| Formula | Symmetry | Method | Result |
|---|---|---|---|
| C40 VSi<sub>2</sub> | P6<sub>4</sub>22 | MACE-MPA-0 (machine-learned potential) | unit cell volume 113.6 Å³; number of atoms in the cell 9 |
| InBa<sub>5</sub> | P4/mmm | r²SCAN | unit cell volume (Z = 1) 342.1 Å³ |